First-principles data

When K3ScOs2O9 (P-3m1, no. 164) is calculated with r2SCAN meta-GGA, the DOS at EF is 0.26 per eV per atom.
When K2Pt2Ge (Immm, no. 71) (elements: metals) is calculated with r2SCAN meta-GGA, the minimum site-exchange energy of two unlike atoms is 0.92 eV.
We ran r2SCAN+rVV10 on Sr2CaBiN (P4/mmm, no. 123) and found that its E above hull is 16 meV per atom, its cohesive energy (E_coh) is 3.83 eV/atom, its density ρ is 5.50 g/cm3 and its spin-orbit-corrected formation energy per atom is -1.126 eV/atom.
We ran HSE06 hybrid DFT on Ba2BiCmO6 (P21/c, no. 14) and found that its computed smallest direct gap is 2.62 eV.